DFT-r2SCAN predicts that NaBeN (space group Cmce, #64) has a magnetic moment per formula unit of 0.00 μB.

r2SCAN+U gives Pu2Br3Cl (space group C2/m, #12) a magnetic moment per formula unit of 12.0 μB.

r2SCAN+rVV10 predicts that Tl3PmCl6 (space group P21/c) (remark: 4f moments left out) has a magnetic moment per formula unit of 0.00 μB.

LDA+U gives UV2O6 (space group P-31m) a magnetic moment per formula unit of 4.00 μB.

DFT-r2SCAN predicts that Ta2Ti3CN4 (space group P3m1) (remark: another spin order may be lower) has a magnetic moment per formula unit of 0.87 μB.

DFT-r2SCAN predicts that ScFeO3 (space group Amm2, #38) (remark: not the ground state) has a magnetic moment per formula unit of 5.0 μB.

r2SCAN+U predicts that CuHgF4 (space group I4/mcm, #140) has a magnetic moment per formula unit of 0.00 μB.

DFT-HSE06 predicts that BeF2 (space group Fd-3m) has a magnetic moment per formula unit of 0.00 μB.

DFT-r2SCAN gives TiWB3 (space group Cmcm, #63) a magnetic moment per formula unit of 0.00 μB.

DFT-PBEsol gives Co4Pd5 (space group I4/mmm) a magnetic moment per formula unit of 8.75 μB.

r2SCAN0 predicts that AgIrF7 (space group Pnma, #62) has a magnetic moment per formula unit of 0.00 μB.

r2SCAN+U predicts that CuTiF6 (space group P-1, #2) has a magnetic moment per formula unit of 0.00 μB.

HSEsol gives Be8Si8Sb15P (space group C2, #5) a magnetic moment per formula unit of 0.00 μB.

DFT-PBE gives rocksalt EuO a magnetic moment per formula unit of 6.95 μB.

DFT-r2SCAN gives Pr2BiO2 (space group I4/mmm, #139) (remark: 4f moments left out) a magnetic moment per formula unit of 0.00 μB.

DFT-r2SCAN predicts that VCoRhSi (space group F-43m, #216) has a magnetic moment per formula unit of 3.0 μB.

DFT-r2SCAN predicts that MgBeNH (space group P3m1, #156) has a magnetic moment per formula unit of 0.00 μB.

DFT-HSE06 predicts that chalcopyrite LiAlTe2 has a magnetic moment per formula unit of 0.00 μB.

DFT (LDA) gives Cs2SrMnI6 (space group Fm-3m, #225) (remark: another spin order may be lower) a magnetic moment per formula unit of 5.0 μB.

r2SCAN+rVV10 predicts that HgNpCl3 (space group P-1, #2) has a magnetic moment per formula unit of 0.00 μB.

DFT-r2SCAN predicts that FeB-type YPt (space group Pnma) has a magnetic moment per formula unit of 0.00 μB.

r2SCAN+D4 predicts that AsPO4 (space group Pnma) has a magnetic moment per formula unit of 0.00 μB.

DFT-r2SCAN predicts that LiNiSi (space group P6_3/mmc, #194) has a magnetic moment per formula unit of 0.00 μB.

DFT-r2SCAN predicts that Fe3Al2O6 (space group Pnnm, #58) has a magnetic moment per formula unit of 0.00 μB.